Simulation summary

We ran r2SCAN meta-GGA on BaPd2In3 in P6/mmm and found that its volume of the unit cell is 143.6 Å³, its number of formula units Z is 1 and its volume per atom is 23.94 Å³.
We ran r2SCAN meta-GGA on Hf4TiN6 in Cmcm and found that its volume of the unit cell (44 atoms) is 514.8 Å³.
When ordered Mg0.75Cd0.25O in Pmn21 is calculated with r2SCAN meta-GGA, the volume of the unit cell (16 atoms) is 204.8 Å³.
When Ti4PtCu3 in Pmm2 is calculated with r2SCAN meta-GGA, the volume of the unit cell (8 atoms) is 116.7 Å³.
When YScIr4 in F-43m is calculated with optB88-vdW, the volume of the unit cell (Z = 4) is 420.7 Å³.
We ran PET-OMat-S (machine-learned potential) on ZrCrCSi in R3m and found that its volume of the unit cell (hexagonal axes, Z = 3) is 162.7 Å³.
We ran r2SCAN meta-GGA on Sc4PdIn12 in Im-3m and found that its volume of the unit cell (34 atoms) is 772.1 Å³ and its volume per atom is 22.71 Å³.
When SrLi2Ni in Cmcm is calculated with SOGGA, the volume of the unit cell (16 atoms) is 343.4 Å³ and the volume per atom is 21.46 Å³.
We ran revTPSS on La5As4Bi in I4/mmm and found that its volume of the unit cell is 611.0 Å³ and its number of formula units Z is 2.
We ran PET-MAD-S 1.6 (machine-learned potential) on Ti3W3Al2C4 in P-3m1 and found that its volume of the unit cell (12 atoms) is 148.6 Å³.
When SnGe2N4 in P21/m is calculated with DFT (PBE), the volume of the unit cell is 198.7 Å³, the number of formula units Z is 2 and the volume per atom is 14.19 Å³.
We ran r2SCAN meta-GGA on RbNaCaI3Br in Pnma and found that its volume of the unit cell (28 atoms) is 1091 Å³ and its volume per atom is 38.98 Å³.
When Be(HCO3)(OH) in Cc is calculated with HSE06 hybrid DFT, the volume of the unit cell is 304.0 Å³, the number of atoms in the cell is 32 and the volume per atom is 9.500 Å³.
When yttrium selenite in P-1 is calculated with r2SCAN meta-GGA, the volume of the unit cell is 428.4 Å³ and the number of atoms in the cell is 28.
We ran r2SCAN meta-GGA on Ti4Ga3Hg in I4/mmm and found that its volume of the unit cell (16 atoms) is 258.9 Å³.
When Ag2PbGeS4 in Ama2 is calculated with r2SCAN meta-GGA, the volume of the unit cell (Z = 4) is 729.3 Å³.
We ran PET-OMat-S (machine-learned potential) on Na2Be2PAs in P-6m2 and found that its volume of the unit cell (6 atoms) is 109.1 Å³ and its volume per atom is 18.19 Å³.
When NaHgSe in C2/m is calculated with r2SCAN meta-GGA, the volume of the unit cell (Z = 4) is 343.5 Å³.
When zinc telluride is calculated with DFT (PBEsol), the volume of the unit cell (Z = 4) is 223.5 Å³.
We ran PET-OMAD-S+D3(BJ) (machine-learned potential) on fluorite-type SrCl2 in Fm-3m and found that its volume of the unit cell is 317.9 Å³, its number of atoms in the cell is 12 and its volume per atom is 26.50 Å³.
We ran r2SCAN meta-GGA on K3ScSi2O7 in P63/mmc and found that its volume of the unit cell is 374.7 Å³ and its number of formula units Z is 2.
When SrAu4Cd2 in I4/mmm is calculated with r2SCAN meta-GGA, the volume of the unit cell (14 atoms) is 294.6 Å³.
When Hf3CdC in Cmcm is calculated with PET-OMat-S (machine-learned potential), the volume of the unit cell (20 atoms) is 366.2 Å³.
When Mg2TiTaN4 in P2/m is calculated with r2SCAN meta-GGA, the volume of the unit cell (Z = 1) is 80.80 Å³ and the volume per atom is 10.10 Å³.
We ran r2SCAN+rVV10 on Pb2ScSbO6 in R3 and found that its volume of the unit cell (hexagonal axes, Z = 3) is 398.1 Å³ and its volume per atom is 13.27 Å³.
When sodium sulphide in P63/mmc is calculated with r2SCAN meta-GGA, the volume of the unit cell is 119.2 Å³ and the number of atoms in the cell is 6.
We ran r2SCAN+U on potassium manganese trifluoride in I4/mcm and found that its volume of the unit cell is 293.0 Å³ and its number of atoms in the cell is 20.
When Al3P2Sb in I-4m2 is calculated with PBE+D3, the volume of the unit cell is 280.2 Å³ and the number of formula units Z is 2.
When CaLaTe2 in P4/mmm is calculated with DFT (PBEsol), the volume of the unit cell is 127.8 Å³, the number of formula units Z is 1 and the volume per atom is 31.96 Å³.
When PbP2S6 in Fdd2 is calculated with r2SCAN+rVV10, the volume of the unit cell (Z = 8) is 1778 Å³ and the volume per atom is 24.70 Å³.
When bismuth(III) selenide in P-3m1 is calculated with r2SCAN+D3(BJ), the volume of the unit cell is 147.7 Å³ and the number of formula units Z is 1.
We ran PET-OMat-S (machine-learned potential) on IrPt7Ge2Si6 in Pm and found that its volume of the unit cell (Z = 1) is 248.9 Å³.